[Meep, on r2SCAN with the gap of HSE06] zinc-blende Ge₀.₅Si₀.₅: wire-grid polarization extinction ratio (PER) at 365 nm = 41.2 dB, WGP transmittance T at λ = 365 nm = 44 %
[Meep, on r2SCAN] Os₂TiAl (space group Fm3̄m, cubic): wire-grid polarization extinction ratio (PER) at 365 nm = 48.4 dB, WGP transmittance T at λ = 365 nm = 58 %